First-principles data

- AlHg (space group P-6m2): PBE+D3 (remark: doubtful: it relaxed to a cell whose proportions differ from the given one's by over 8%) unit cell volume (Z = 1) 41.36 Å³, volume per atom 20.68 Å³
- tetragonal Mn2TmCaC2 (space group P-4m2): r2SCAN unit cell volume (6 atoms) 99.24 Å³
- orthorhombic W3C (tritungsten carbide) (space group Pnma): PET-OMat-S (machine-learned potential) unit cell volume 211.0 Å³, number of atoms in the cell 16
- orthorhombic Zn2CrTe3 (space group Imm2): SevenNet-0 (machine-learned potential) unit cell volume 359.1 Å³, number of atoms in the cell 12
- orthorhombic WTaS4 (space group Pmma): r2SCAN+rVV10 unit cell volume (12 atoms) 226.1 Å³
- rhombohedral CuCo3 (space group R-3m): MEAM (force field) unit cell volume (hexagonal axes) 135.7 Å³, number of atoms in the cell 12
- Hf2MoTl (space group P4/mmm): PBEsol unit cell volume 78.92 Å³, number of formula units Z 1, volume per atom 19.73 Å³
- orthorhombic AlGa2As3 (space group Imm2): PBEsol unit cell volume 273.3 Å³, number of formula units Z 2, volume per atom 22.77 Å³
- monoclinic AlCu2Ni (space group P2/m): PET-OMAD-S (machine-learned potential) unit cell volume (Z = 1) 46.63 Å³, volume per atom 11.66 Å³
- orthorhombic Sn2CGe (space group Fmm2): BEEF-vdW unit cell volume 426.6 Å³, number of atoms in the cell 16, volume per atom 26.66 Å³
- tetragonal Ni4CoV4 (space group I4/mmm): r2SCAN unit cell volume 207.2 Å³, number of atoms in the cell 18
- orthorhombic AlScMgO4 (space group Imma): rigid-ion Morse (force field) unit cell volume 301.7 Å³, number of atoms in the cell 28
- Mg2LaTaO6 (space group P4/mmm): SevenNet-l3i5 (machine-learned potential) unit cell volume 152.5 Å³, number of atoms in the cell 10
- rhombohedral Sc2InLaO6 (space group R32): PBEsol unit cell volume (hexagonal axes, Z = 3) 380.7 Å³
- 2H-tantalum disulphide: r2SCAN+rVV10 unit cell volume 118.4 Å³, number of atoms in the cell 6, volume per atom 19.73 Å³
- hexagonal GaCuAg (space group P-6m2): r2SCAN+D3(BJ) unit cell volume 43.44 Å³, number of atoms in the cell 3
- orthorhombic LiS (dilithium disulfide) (space group Fmmm): PBEsol unit cell volume 326.9 Å³, number of atoms in the cell 16, volume per atom 20.43 Å³
- pyrite-type MgSe2 (space group Pa-3): LDA unit cell volume (Z = 4) 257.5 Å³
- rhombohedral ordered Hg0.6Zn0.4S (space group R3m): HSE06 unit cell volume (hexagonal axes, 30 atoms) 705.7 Å³
- LiLuS2 (space group R-3m): r2SCAN+rVV10 unit cell volume (hexagonal axes) 229.2 Å³, number of atoms in the cell 12
- rhombohedral In4ZnP4S (space group R3m): r2SCAN unit cell volume (hexagonal axes, Z = 3) 741.0 Å³
- cubic Ga4Ir3Ru (space group Im-3m): PET-OMAD-S (machine-learned potential) unit cell volume 217.7 Å³, number of formula units Z 2
- tetragonal Cu4Au3Rh (space group I4/mmm): LDA unit cell volume 213.0 Å³, number of formula units Z 2, volume per atom 13.31 Å³
- rock-salt zirconium(III) nitride (space group Fm-3m): PBE unit cell volume 97.04 Å³, number of atoms in the cell 8